Q: What does r²SCAN give for tetragonal Rh<sub>4</sub>Ga<sub>3</sub>Ge (space group P4/mmm)?
A: The resistivity–mean free path product along the worst axis is 17.8 ×10⁻¹⁶ Ω m².